DFT results

Formula  Symmetry  Method  Remark  Result
AlS (aluminum monosulfide)  R3̄m  HSE06+D3  -  conventional cell volume (hexagonal axes) 251.4 Å³; number of formula units Z 6
HfZrGa6  I4mm  PBEsol  -  unit cell volume 265.4 Å³; number of atoms in the cell 16
BiNiO₄B  Pnma  r2SCAN+U  -  volume of the conventional unit cell (28 atoms) 314.4 Å³
MnSrP  P4/nmm  MACE-MPA-0 (machine-learned potential)  -  unit-cell volume 133.9 Å³; number of atoms in the cell 6; volume per atom 22.31 Å³
TaHfBa₂O₆  P4/mmm  PBEsol  -  cell volume V 139.2 Å³; number of atoms in the cell 10
Al₂CuV  P4/mmm  LDA  -  conventional cell volume 51.92 Å³; number of formula units Z 1; volume per atom 12.98 Å³
Fe2SeS3  Pm  PBE  -  cell volume V 86.07 Å³; number of formula units Z 1
SrP  P6̄2m  r2SCAN  -  cell volume 341.9 Å³; number of atoms in the cell 12
spinel cadmium gallate  -  PBEsol  -  cell volume 644.3 Å³; number of atoms in the cell 56
ZnCuAgO₄  Imma  r2SCAN  -  cell volume (Z = 4) 339.6 Å³
Ga₂In₃AlTe₆  Cm  r2SCAN  -  volume of the conventional unit cell 671.4 Å³; number of formula units Z 2
CsCl-type table salt  -  r2SCAN  -  unit cell volume (Z = 1) 41.64 Å³
NiLa₂Sb  Pnma  r2SCAN  -  volume of the unit cell (16 atoms) 449.4 Å³
antiperovskite InSc₃N  -  PET-OMat-S (machine-learned potential)  -  volume of the conventional unit cell (5 atoms) 89.47 Å³; volume per atom 17.89 Å³
ZnMgHgSe₃  P1  MACE-MPA-0 (machine-learned potential)  -  conventional cell volume 162.7 Å³; number of atoms in the cell 6; volume per atom 27.12 Å³
SnHgAg₂S₄  I4̄2m  r2SCAN+D3(BJ)-ATM  -  conventional cell volume 390.4 Å³; number of formula units Z 2
Mo₅Sc  C2/m  MACE-MPA-0 (machine-learned potential)  -  unit cell volume 196.6 Å³; number of atoms in the cell 12
SrP2O6  P21/c  r2SCAN0  -  unit cell volume (Z = 8) 989.3 Å³
Ga₃AlCa₂Te₈  Pm  PBEsol  -  cell volume 423.2 Å³; number of atoms in the cell 14; volume per atom 30.23 Å³
TiBaNa₂S₄  I4̄2d  PBEsol  -  unit cell volume 758.4 Å³; number of atoms in the cell 32
CrP2  P6/mmm  PBEsol  not the ground state  cell volume 37.60 Å³; number of atoms in the cell 3; volume per atom 12.53 Å³
RuGe2  Cmce  r2SCAN  -  volume of the conventional unit cell (24 atoms) 387.9 Å³
Fe₃Mn  Pm3̄n  SevenNet-l3i5 (machine-learned potential)  -  volume of the unit cell 90.40 Å³; number of formula units Z 2; volume per atom 11.30 Å³
Li₆GeBr₈  Fm3̄m  r2SCAN+rVV10  -  unit-cell volume (Z = 4) 1321 Å³; volume per atom 22.02 Å³